Computed values

compound, symmetry, functional, result
As4Se3SBr4, Cm, BEEF-vdW, unit-cell volume 711.0 Å³; number of formula units Z 2; volume per atom 29.62 Å³
intermetallic SrYMg₄, P6₃mc, PBEsol, cell volume (Z = 2) 331.5 Å³
ordered Sn₀.₇₅Ge₀.₂₅O, P2₁, rev-vdW-DF2, volume of the conventional unit cell (16 atoms) 291.8 Å³
LaScPtNiZn₄, Amm2, r2SCAN, unit cell volume (16 atoms) 285.5 Å³
Ir₂Te (iridium telluride), P6₃/mmc, SevenNet-l3i5 (machine-learned potential), unit cell volume (6 atoms) 114.3 Å³; volume per atom 19.05 Å³
Al₂GaAs₃ (aluminum gallium arsenide), I-4m2, LDA, volume of the conventional unit cell 268.4 Å³; number of formula units Z 2
TaPtB (tantalum platinum boride), Cmcm, r2SCAN, cell volume V 151.0 Å³; number of atoms in the cell 12
Mg3HgO4, C2/m, optB88-vdW, conventional cell volume 174.3 Å³; number of formula units Z 2
Sc₄SiSe₂S, Pmmm, r2SCAN, conventional cell volume 158.3 Å³; number of atoms in the cell 8
Ti₅SiSb₂, I4/mcm, r2SCAN, unit cell volume 552.3 Å³; number of atoms in the cell 32
Yb₆O₆Se₂S, P-31m, r2SCAN, unit cell volume 238.3 Å³; number of formula units Z 1; volume per atom 15.89 Å³
HgZnSSe, R3m, PET-OMAD-S (machine-learned potential), conventional cell volume (hexagonal axes) 570.4 Å³; number of formula units Z 6; volume per atom 23.77 Å³
intermetallic AgZn, P4/mmm, PBE, unit cell volume 32.25 Å³; number of formula units Z 1; volume per atom 16.13 Å³
intermetallic La₂Ir₄GaPb₃, P-4m2, r2SCAN, volume of the unit cell 223.1 Å³; number of formula units Z 1
WGe₂ (tungsten digermanide), P6₂22, r2SCAN, unit cell volume 135.6 Å³; number of atoms in the cell 9
monoclinic NiP2, C2/c, PBEsol, unit cell volume (Z = 4) 170.5 Å³
CaV₂O₆ (calcium metavanadate), Fm-3m, PET-MAD-S 1.6+D3(BJ) (machine-learned potential), cell volume 403.4 Å³; number of atoms in the cell 36
SrFeSbO₅, C2/c, r2SCAN+U, unit-cell volume 439.4 Å³; number of atoms in the cell 32
UZrN₂ (uranium zirconium nitride), R-3m, r2SCAN, volume of the unit cell (hexagonal axes) 160.2 Å³; number of atoms in the cell 12
ScGa3O6, Cm, MACE-MPA-0 (machine-learned potential), unit cell volume (20 atoms) 218.8 Å³
Ti₂NCl, P-6m2, PET-OMAD-S (machine-learned potential), unit cell volume (Z = 1) 47.65 Å³
Fe₁₃Ge₂ (iron germanide), C2/m, r2SCAN, unit cell volume 357.6 Å³; number of formula units Z 2
cubic zinc telluride, -, PET-MAD-S 1.6 (machine-learned potential), conventional cell volume (Z = 4) 228.2 Å³
intermetallic Nb₄MnMo, P2/m, PET-OMat-S (machine-learned potential), cell volume (6 atoms) 99.99 Å³
Y₂Mn₃CrSi₄ (yttrium manganese chromium silicide), P-4m2, PBEsol, volume of the unit cell 152.3 Å³; number of atoms in the cell 10
PuCl₃ (plutonium trichloride), P6₃/m, PET-OMat-S (machine-learned potential), unit cell volume (8 atoms) 205.4 Å³
intermetallic ZrIrCoAl, F-43m, HSE12s, conventional cell volume 244.7 Å³; number of atoms in the cell 16
CsRbCd₂Sb₂ (cesium rubidium cadmium antimonide), P4mm, r2SCAN, unit-cell volume 216.4 Å³; number of formula units Z 1
Ag7Sb, Pmmn, r2SCAN, cell volume V (Z = 2) 294.1 Å³
arsenopyrite-type FeAsTe, -, PBEsol, cell volume V (Z = 4) 208.5 Å³
intermetallic La₂PtAgZn₄, Amm2, SevenNet-l3i5 (machine-learned potential), unit cell volume (16 atoms) 329.6 Å³
WMo2S6, P-6m2, BEEF-vdW, cell volume 178.8 Å³; number of atoms in the cell 9